ErGa3 (Pm-3m)
functional: r²SCAN
ΔSC (no 4f moments): 0.49 meV
relative variation of the superconducting energy gap with 4f local moments excluded: 27 %
London penetration length excluding 4f moments: 35 nm
ξ (no 4f moments): 240 nm
phonon-enhanced Sommerfeld coefficient: 6.9 mJ/(K² mol of formula units)
N_↑(EF) + N_↓(EF): 0.44 per eV per atom

SmPdSb2 (P4/nmm)
functional: r²SCAN
ΔSC (no 4f moments): 0.57 meV
relative variation of the superconducting energy gap with 4f local moments excluded: 41 %
London penetration length excluding 4f moments: 62 nm
ξ (no 4f moments): 110 nm
phonon-enhanced Sommerfeld coefficient: 9.8 mJ/(K² mol of formula units)
N_↑(EF) + N_↓(EF): 0.57 per eV per atom